Computed values

cubic Y$_4$Si$_3$ (I$\bar{4}$3d, cubic)
functional: DFT-r2SCAN
principal EFG component V$_{zz}$ at the Y site: -1.45 ×10²¹ V/m²
asymmetry parameter of the electric field gradient at Y: 0.00
principal EFG component V$_{zz}$ at the Si site: 2.42 ×10²¹ V/m²
asymmetry parameter of the electric field gradient at Si: 0.00

Mn5NiRh4 (P4/mmm)
functional: DFT-r2SCAN
principal EFG component V$_{zz}$ at the Ni site: -4.16 ×10²¹ V/m²
asymmetry parameter of the electric field gradient at Ni: 0.00
Ni quadrupolar coupling magnitude: 16.3 MHz
max. NQR freq. (Ni): 8.14 MHz

monoclinic Fr$_2$GeSe$_3$ (C2/m, monoclinic)
functional: r²SCAN+rVV10
principal EFG component V$_{zz}$ at the Ge site: -8.07 ×10²¹ V/m²
asymmetry parameter of the electric field gradient at Ge: 0.80
Ge quadrupolar coupling magnitude: 38.3 MHz
max. NQR freq. (Ge): 6.03 MHz

orthorhombic WAlGe (Fdd2, orthorhombic)
functional: DFT-r2SCAN
principal EFG component V$_{zz}$ at the W site: -14.2 ×10²¹ V/m²
asymmetry parameter of the electric field gradient at W: 0.29
principal EFG component V$_{zz}$ at the Al site: -2.63 ×10²¹ V/m²
asymmetry parameter of the electric field gradient at Al: 0.19
Al quadrupolar coupling magnitude: 9.33 MHz
max. NQR freq. (Al): 2.78 MHz